Ni9CoFe2 [P4/mmm, no. 123]; r2SCAN; formation energy relative to the convex hull 11 meV atom⁻¹; energy of cohesion 4.74 eV/atom; electronic density of states at the Fermi level N(E_F) 0.68 per eV per atom; unrenormalised electronic heat capacity coefficient 19.2 mJ/(mol K²); volumetric mass density 8.97 g/cm³
GaInSc4O [Cmcm, no. 63]; r2SCAN; formation energy relative to the convex hull 63 meV atom⁻¹; energy of cohesion 4.75 eV/atom; electronic density of states at the Fermi level N(E_F) 0.19 per eV per atom; unrenormalised electronic heat capacity coefficient 3.22 mJ/(mol K²); volumetric mass density 4.63 g/cm³